Formula  Space group  Case  Functional  Result
Nb2Au  I4/mmm  -  r²SCAN  lightness (L*) 82; redness (a*) 0.00; CIELAB b* 4; C*ab 4
BaTe2O6  Cmcm  (010) surface, ending in Ba over O and 4 O, from the bulk band edges  HSE06  valence band maximum below the vacuum level 3.87 eV